Calculated properties

DFT-r2SCAN gives ordered CdSe₀.₂₅Te₀.₇₅ (Cm, No. 8) a volume of the conventional unit cell (16 atoms) of 538.1 Å³.
HSEsol predicts that rock-salt silver monochloride has a volume of the conventional unit cell of 164.8 Å³, a number of formula units Z of 4 and a volume per atom of 20.60 Å³.
SevenNet-0 (machine-learned potential) gives CdZnH2F2 (Cmmm) (remark: doubtful: it relaxed to a cell whose proportions differ from the given one's by over 8%) a unit cell volume (12 atoms) of 146.6 Å³.
DFT-PBE gives ordered Hf₀.₅Ti₀.₅N (R3m, No. 160) a cell volume V (hexagonal axes, 12 atoms) of 162.2 Å³.
MACE-MPA-0 (machine-learned potential) predicts that Pb₂SnS₃ (P3̄m1, No. 164) has a conventional cell volume of 158.9 Å³ and a number of formula units Z of 1.
r²SCAN+U gives RbFe₂F₆ (Imm2, No. 44) a unit cell volume (18 atoms) of 262.8 Å³.
DFT-r2SCAN predicts that K₂MgC₂O₆ (R3̄m, No. 166) has a unit cell volume (hexagonal axes) of 394.3 Å³ and a number of atoms in the cell of 33.
DFT-PBEsol predicts that Mn₂RuSi (Pmmm, No. 47) (remark: doubtful) has a cell volume of 47.13 Å³, a number of formula units Z of 1 and a volume per atom of 11.78 Å³.
vdW-DF3-opt1 predicts that CuSbTe₂ (copper antimony ditelluride) (Cmmm, No. 65) has a volume of the unit cell (8 atoms) of 199.3 Å³ and a volume per atom of 24.91 Å³.
Tersoff (force field) predicts that SiGe (Cmc21) has a unit-cell volume (8 atoms) of 170.2 Å³.
HSEsol gives HgPb₃S₃Se (Pmmm, No. 47) a volume of the unit cell (Z = 1) of 199.2 Å³.
DFT-HSE06 gives RbHg₂ScTe₄ (I222, No. 23) a volume of the unit cell of 654.2 Å³, a number of atoms in the cell of 16 and a volume per atom of 40.89 Å³.
DFT-PBEsol predicts that KTiPBr (R3m, No. 160) has a unit cell volume (hexagonal axes) of 281.4 Å³ and a number of formula units Z of 3.
rSCAN predicts that SrPtGa₆ (P4/mmm, No. 123) has a cell volume V of 155.7 Å³, a number of formula units Z of 1 and a volume per atom of 19.47 Å³.
SCAN+rVV10 gives GaAl₄P₂As₃ (I4̄m2, No. 119) a unit-cell volume of 433.7 Å³, a number of formula units Z of 2 and a volume per atom of 21.69 Å³.
DFT-r2SCAN gives ScMn₃Si (P2₁/m, No. 11) a volume of the conventional unit cell (80 atoms) of 1266 Å³.